{"formula": "Cd3STe2", "sg": "Imm2", "xc": "WC", "cell volume V [Å³]": 371.0, "number of formula units Z": 2}
{"formula": "Nb₃Mn₃C", "sg": "I4₁md, #109", "xc": "r2SCAN meta-GGA", "cell volume V [Å³]": 801.9, "number of formula units Z": 8}
{"formula": "CuPaSn₂S₅", "sg": "Cmc2₁, #36", "xc": "r²SCAN+rVV10", "unit-cell volume (Z = 4) [Å³]": 844.6}
{"formula": "ZrPdSi", "sg": "Pnma, #62", "xc": "DFT (PBE)", "cell volume V [Å³]": 199.2, "number of formula units Z": 4, "volume per atom [Å³]": 16.60}
{"formula": "Cu₃ZnGa", "sg": "Cmcm, #63", "xc": "r2SCAN meta-GGA", "unit-cell volume [Å³]": 258.2, "number of formula units Z": 4}
{"formula": "TiO2-II", "sg": "Pbcn", "xc": "r2SCAN meta-GGA", "volume of the unit cell [Å³]": 123.2, "number of atoms in the cell": 12}
{"formula": "Cd2HgZnS4", "sg": "Cm", "xc": "DFT (PBEsol)", "unit cell volume (16 atoms) [Å³]": 373.8}
{"formula": "CuInW2O8", "sg": "C2/c", "xc": "PET-OMat-S (machine-learned potential)", "unit-cell volume [Å³]": 587.2, "number of formula units Z": 4, "volume per atom [Å³]": 12.23}
{"formula": "HfPt₂S₂Se₄", "sg": "P3m1, #156", "xc": "vdW-DF2", "unit cell volume [Å³]": 223.7, "number of formula units Z": 1, "volume per atom [Å³]": 24.85}
{"formula": "As4Te3Se3", "sg": "Cm", "xc": "optB86b-vdW", "volume of the unit cell [Å³]": 514.6, "number of atoms in the cell": 20, "volume per atom [Å³]": 25.73}
{"formula": "Ga₅AlSb₆", "sg": "Cm, #8", "xc": "SevenNet-0 (machine-learned potential)", "cell volume V [Å³]": 722.7, "number of atoms in the cell": 24}
{"formula": "PbLuCuSe₃", "sg": "Cmcm, #63", "xc": "r2SCAN meta-GGA", "conventional cell volume (Z = 4) [Å³]": 565.2, "volume per atom [Å³]": 23.55}